HSE06 with spin–orbit coupling predicts that hole transport in anti-CdCl2-type cesium oxide has a peak relaxation-time-normalized power factor at 300 K of 18 ×10¹⁰ W/(m K² s), a peak relaxation-time-normalized power factor at 600 K of 30 ×10¹⁰ W/(m K² s) and a peak relaxation-time-normalized power factor at 900 K of 34 ×10¹⁰ W/(m K² s).

HSE06 with spin–orbit coupling predicts that hole transport in Be1 O2 Zn1 (I-42d) has a peak relaxation-time-normalized power factor at 300 K of 23 ×10¹⁰ W/(m K² s), a peak relaxation-time-normalized power factor at 600 K of 53 ×10¹⁰ W/(m K² s) and a peak relaxation-time-normalized power factor at 900 K of 66 ×10¹⁰ W/(m K² s).

HSE06 with spin–orbit coupling predicts that electrons in AgAlTeSe (I212121) has a peak relaxation-time-normalized power factor at 300 K of 1.6 ×10¹⁰ W/(m K² s), a peak relaxation-time-normalized power factor at 600 K of 4.5 ×10¹⁰ W/(m K² s) and a peak relaxation-time-normalized power factor at 900 K of 8.1 ×10¹⁰ W/(m K² s).

HSE06 with spin–orbit coupling predicts that electrons in the conduction band of O5 Te1 W1 (Cc) has a peak relaxation-time-normalized power factor at 300 K of 22 ×10¹⁰ W/(m K² s), a peak relaxation-time-normalized power factor at 600 K of 38 ×10¹⁰ W/(m K² s) and a peak relaxation-time-normalized power factor at 900 K of 44 ×10¹⁰ W/(m K² s).

HSE06 with spin–orbit coupling gives hole transport in Ag1 Al1 Si1 Te4 (I-4) a peak thermoelectric power factor per relaxation time at 300 K for a thermopower magnitude of 100 μV/K or more of 7.4 ×10¹⁰ W/(m K² s).

HSE06 with spin–orbit coupling predicts that electrons in the conduction band of zirconium trisulfide (P21/m) has a peak relaxation-time-normalized power factor at 300 K of 7.3 ×10¹⁰ W/(m K² s), a peak relaxation-time-normalized power factor at 600 K of 15 ×10¹⁰ W/(m K² s) and a peak relaxation-time-normalized power factor at 900 K of 24 ×10¹⁰ W/(m K² s).

r2SCAN with spin–orbit coupling predicts that electrons in rhombohedral LaAlO3 (R-3c) has a peak relaxation-time-normalized power factor at 300 K of 6.9 ×10¹⁰ W/(m K² s), a peak relaxation-time-normalized power factor at 600 K of 18 ×10¹⁰ W/(m K² s) and a peak relaxation-time-normalized power factor at 900 K of 28 ×10¹⁰ W/(m K² s).

HSE06 with spin–orbit coupling predicts that hole transport in Ag2 Ga1 In1 Se2 Te2 (C2) has a peak relaxation-time-normalized power factor at 300 K of 6.2 ×10¹⁰ W/(m K² s), a peak relaxation-time-normalized power factor at 600 K of 19 ×10¹⁰ W/(m K² s) and a peak relaxation-time-normalized power factor at 900 K of 32 ×10¹⁰ W/(m K² s).

r2SCAN with spin–orbit coupling gives electrons in the conduction band of Ge2 O5 Sr1 (P-1) a peak relaxation-time-normalized power factor at 300 K of 2.4 ×10¹⁰ W/(m K² s), a peak relaxation-time-normalized power factor at 600 K of 6.7 ×10¹⁰ W/(m K² s) and a peak relaxation-time-normalized power factor at 900 K of 12 ×10¹⁰ W/(m K² s).

r2SCAN with spin–orbit coupling predicts that electrons in the conduction band of niobium oxytribromide (P-421m) (remark: The electrons are so heavy that they may hop rather than move in bands, which the calculation assumes) has a peak relaxation-time-normalized power factor at 300 K of 5.2 ×10¹⁰ W/(m K² s), a peak relaxation-time-normalized power factor at 600 K of 7.8 ×10¹⁰ W/(m K² s) and a peak relaxation-time-normalized power factor at 900 K of 10 ×10¹⁰ W/(m K² s).

r2SCAN with spin–orbit coupling gives electrons in the conduction band of Ca1 S4 Y2 (Pnma) a peak relaxation-time-normalized power factor at 300 K of 3.8 ×10¹⁰ W/(m K² s), a peak relaxation-time-normalized power factor at 600 K of 10 ×10¹⁰ W/(m K² s) and a peak relaxation-time-normalized power factor at 900 K of 17 ×10¹⁰ W/(m K² s).

HSE06 with spin–orbit coupling gives hole transport in As1 Ca2 I1 (R-3m) a peak thermoelectric power factor per relaxation time at 300 K for a thermopower magnitude of 100 μV/K or more of 3.7 ×10¹⁰ W/(m K² s).